Simulation summary

LaBiO2Br2 [P4mm] by HSE06 → calculated band gap 3.01 eV
NaLi₂SbCl₆ [R3, no. 146] by HSE06 → calculated band gap 4.39 eV